Calculated properties

Q: What does HSE06 give for a pair made of sulfur at a substitutional site and silicon at a substitutional site in diamond-cubic germanium (remark: at or just beyond a band edge in HSE06)?
A: The transition level above valence band (0/-1) is 0.83 eV and the transition level below conduction band (0/-1) is -0.08 eV.

Q: What does HSE06 give for a beryllium substitutional on boron in kotoite-type magnesium orthoborate?
A: The transition level above valence band (+1/0) is 0.85 eV, the transition level below conduction band (+1/0) is 6.42 eV, the transition level above valence band (0/-1) is 1.46 eV and the transition level below conduction band (0/-1) is 5.81 eV.